Formula, Symmetry, System, Functional, Remark, Result
monoclinic indium gallium zinc oxide InGaZnO4, P2/m, "indium–oxygen divacancy (V_In–V_O), ordered alloy phase", r2SCAN, -, metastable (+/0) donor level above the valence band -0.28 eV
wurtzite ZnO, P6_3mc, Zn-site Li next to O-site S (Li_Zn–S_O), r2SCAN, Li_Zn–S_O(+3) has rearranged away from the named sites; Li_Zn–S_O(+3) may not be converged, metastable (4+/3+) transition level above the valence band -0.66 eV
wurtzite AlN, -, Al-site Be next to a H interstitial (Be_Al–H_i), r2SCAN, -, metastable (-/2-) double acceptor level above the valence band 2.42 eV
ordered Hf0.5Zr0.5O2, Pc, "O-site F next to Hf-site Si (F_O–Si_Hf), ordered alloy phase", HSE06, -, metastable (+/0) donor level above the valence band 5.28 eV; metastable (+/0) donor level below the conduction band 0.30 eV; metastable (0/-) acceptor level above the valence band 4.77 eV; metastable (0/-) acceptor level below the conduction band 0.82 eV
cubic diamond (C), -, substitutional Si dopant next to a substitutional Sn dopant (Si_C–Sn_C), HSE06, Si_C–Sn_C(-2) may not be converged, metastable (-/2-) double acceptor level above the valence band 4.27 eV; metastable (-/2-) double acceptor level below the conduction band 1.03 eV
zircon (ZrSiO4), -, O-site F next to Zr-site La (F_O–La_Zr), r2SCAN, F_O–La_Zr(-2) has rearranged away from the named sites; the host may rearrange around F_O–La_Zr(-2), metastable (-/2-) double acceptor level above the valence band 4.49 eV
baddeleyite (ZrO2), -, Zr-site Si next to a Zr monovacancy (Si_Zr–V_Zr), r2SCAN, the host may rearrange around Si_Zr–v_Zr(0), metastable (0/-) acceptor level above the valence band 1.10 eV
β-Si3N4, P6_3/m, Si-site Ge next to Si-site Ge (Ge_Si–Ge_Si), HSE06, -, metastable (0/-) acceptor level above the valence band 5.54 eV; metastable (0/-) acceptor level below the conduction band 0.24 eV; metastable (-/2-) double acceptor level above the valence band 3.79 eV; metastable (-/2-) double acceptor level below the conduction band 1.98 eV
zircon-type HfSiO4, -, O-site N next to a Si-on-Hf antisite (N_O–Si_Hf), HSE06, -, metastable (3+/2+) triple donor level above the valence band 2.12 eV; metastable (3+/2+) triple donor level below the conduction band 5.12 eV; metastable (2+/+) double donor level above the valence band 1.84 eV; metastable (2+/+) double donor level below the conduction band 5.40 eV
monoclinic Ga2O3, -, O-site S next to an O interstitial (S_O–O_i), r2SCAN, S_O–O_i(+2) has rearranged away from the named sites, metastable (2+/+) double donor level above the valence band 1.44 eV
rutile GeO2, P42/mnm, As on Ge's site next to N on O's site, r2SCAN, As_Ge–N_O(+6) may not be converged; the host may rearrange around As_Ge–N_O(+6), metastable (6+/5+) transition level above the valence band -0.74 eV
cubic magnesium oxide MgO, Fm-3m, O-site F next to O-site N (F_O–N_O), HSE06, F_O–N_O(+4) may not be converged, metastable (4+/3+) transition level above the valence band 0.22 eV; metastable (4+/3+) transition level below the conduction band 6.32 eV
4H-SiC, -, C interstitial next to a F interstitial (C_i–F_i), HSE06, the host may rearrange around C_i–F_i(+3), metastable (3+/2+) triple donor level above the valence band 1.07 eV; metastable (3+/2+) triple donor level below the conduction band 2.07 eV
bixbyite In2O3, Ia-3, Ti on In's site next to interstitial O, HSE06, -, metastable (+/0) donor level above the valence band 2.58 eV; metastable (+/0) donor level below the conduction band 0.03 eV; metastable (0/-) acceptor level above the valence band 1.79 eV; metastable (0/-) acceptor level below the conduction band 0.81 eV
alpha-SnO, P4/nmm, Sn-site In next to a Sn monovacancy (In_Sn–V_Sn), HSE06, -, metastable (-/2-) double acceptor level above the valence band 0.33 eV; metastable (-/2-) double acceptor level below the conduction band 0.28 eV; metastable (2-/3-) triple acceptor level above the valence band 0.23 eV; metastable (2-/3-) triple acceptor level below the conduction band 0.39 eV
rhombohedral LaAlO3, -, H interstitial (H_i), r2SCAN, -, metastable (+/0) donor level above the valence band 4.36 eV; metastable (0/-) acceptor level above the valence band 2.52 eV
orthorhombic N2 O1 Si2, Cmc2_1, oxygen–silicon divacancy (V_O–V_Si), PBE0, -, metastable (+/0) donor level above the valence band 1.84 eV
baddeleyite-type HfO2, -, O-site S next to Hf-site W (S_O–W_Hf), HSE06, a level of S_O–W_Hf may be missing, metastable (5+/4+) transition level above the valence band 0.52 eV; metastable (5+/4+) transition level below the conduction band 5.17 eV; metastable (4+/3+) transition level above the valence band 1.90 eV; metastable (4+/3+) transition level below the conduction band 3.78 eV; metastable (3+/2+) triple donor level above the valence band 1.08 eV; metastable (3+/2+) triple donor level below the conduction band 4.60 eV
zinc blende AlAs, F-43m, aluminum–arsenic divacancy (V_Al–V_As), HSE06, -, metastable (0/-) acceptor level above the valence band 1.34 eV; metastable (0/-) acceptor level below the conduction band 0.75 eV; metastable (-/2-) double acceptor level above the valence band 1.05 eV; metastable (-/2-) double acceptor level below the conduction band 1.04 eV
zinc-blende GaAs, F-43m, N on As's site next to O on As's site, HSE06, the host may rearrange around N_As–O_As(-1), metastable (0/-) acceptor level above the valence band 0.86 eV; metastable (0/-) acceptor level below the conduction band 0.49 eV
hexagonal La2O3, P-3m1, Ge on La's site next to Si on La's site, HSE06, -, metastable (2+/+) double donor level above the valence band 3.64 eV; metastable (2+/+) double donor level below the conduction band 1.67 eV; metastable (+/0) donor level above the valence band 2.38 eV; metastable (+/0) donor level below the conduction band 2.93 eV; metastable (0/-) acceptor level above the valence band 4.83 eV; metastable (0/-) acceptor level below the conduction band 0.48 eV
wurtzite GaN, P63mc, P on N's site next to interstitial Be, HSE06, the host may rearrange around P_N–Be_i(0), metastable (+/0) donor level above the valence band 2.92 eV; metastable (+/0) donor level below the conduction band 0.28 eV
α-quartz SiO2, P3221, interstitial H, PBE0, -, metastable (+/0) donor level above the valence band 5.96 eV; metastable (0/-) acceptor level above the valence band 5.08 eV
anatase TiO2, I4_1/amd, Ti-site Al next to O-site N (Al_Ti–N_O), HSE06, Al_Ti–N_O(+6) may not be converged, metastable (6+/5+) transition level above the valence band 2.63 eV; metastable (6+/5+) transition level below the conduction band 1.02 eV